DFT results

Ge3Si3C2 (Cm) / HSE06 / cell volume: 247.0 Å³ / number of formula units Z: 2
Al1 Cu1 Hg2 S4 (I-42m, #121) / OFR2 / cell volume: 346.5 Å³ / number of atoms in the cell: 16
Zr24IrO47 (P1) / r2SCAN / cell volume: 857.5 Å³ / number of formula units Z: 1
In1 Pd1 Te1 (F-43m, #216) / r2SCAN / cell volume (12 atoms): 287.6 Å³
Au6 Hg1 In1 Mg4 (P2/m, #10) / PET-MAD-S 1.6 (machine-learned potential) / cell volume (Z = 1): 219.7 Å³
Ge1 Sn1 (F-43m, #216) / PET-OMAD-S (machine-learned potential) / cell volume: 228.1 Å³ / number of atoms in the cell: 8
Li2 Mn1 O4 V1 (Pc, #7) / r2SCAN+U / cell volume (16 atoms): 181.3 Å³
Cu1 Pt2 Si1 (P4/mmm, #123) / r2SCAN / cell volume: 54.86 Å³ / number of atoms in the cell: 4
Ca2PbO4 (dicalcium lead tetraoxide) (Fmmm, #69) / HSE06 / cell volume (28 atoms): 421.2 Å³ / volume per atom: 15.04 Å³
Pt2 Ta1 (I4/mmm, #139) / PBEsol / cell volume (6 atoms): 95.54 Å³ / volume per atom: 15.92 Å³
Ag4 As2 Mg1 (R-3m, #166) / r2SCAN / cell volume (hexagonal axes, Z = 3): 387.3 Å³ / volume per atom: 18.44 Å³
Na2B4O7 (anhydrous sodium tetraborate) (I4_1cd, #110) / r2SCAN / cell volume (Z = 8): 1037 Å³
C1 N3 Nb3 V1 (P3m1, #156) / SevenNet-l3i5 (machine-learned potential) / cell volume (8 atoms): 85.49 Å³ / volume per atom: 10.69 Å³
C1 Mo1 V1 (Pnma, #62) / r2SCAN / cell volume (Z = 4): 138.8 Å³
Au1 Zn1 (Fd-3m, #227) / PBEsol / cell volume: 249.3 Å³ / number of atoms in the cell: 16
LaSe2 (Immm) / r2SCAN / cell volume (12 atoms): 357.8 Å³ / volume per atom: 29.82 Å³